Computed values

Q: What does DFT-HSE06 give for MgReF6 (space group R-3)?
A: The computed VBM–CBM gap is 4.13 eV.

Task: estimate the HISS result for MgCdZnSe3 (space group Cm).
Answer: computed VBM–CBM gap 2.81 eV

Q: What does DD-RSH-CAM with spin-orbit coupling give for chalcopyrite magnesium germanium phosphide?
A: The computed VBM–CBM gap is 2.22 eV.
When MgGeP2 (sphalerite, F-43m) is measured, the band gap is 2.0 eV.

Q: What does HISS give for Ti6Nb2MoNi3 (space group Cmmm)?
A: The computed VBM–CBM gap is 0.00 eV.

Task: estimate the DFT-HSE06 result for CsHP2O6 (space group P-1).
Answer: computed VBM–CBM gap 7.24 eV

Q: What does G₀W₀@r2SCAN give for FeI2 (space group P-3m1) (on the r2SCAN+U+rVV10 structure)?
A: The computed VBM–CBM gap is 1.52 eV.

Task: estimate the DFT-HSE06 result for KMg3AlSi3O10(OH)2 (space group P1).
Answer: computed VBM–CBM gap 6.13 eV

Q: What does G0W0 with spin-orbit coupling give for magnesium bromide (MgBr2) (space group P42/mnm)?
A: The computed VBM–CBM gap is 5.93 eV.
In the lab, MgBr2 (P-3m1) shows a band gap of 8.2 eV.